Compound; Space group; Case; Method; Density of states within about 0.2 eV of the Fermi energy [states/eV per atom]
SnHgZnTe3; I4mm; at 1 GPa; HSE06; 0.272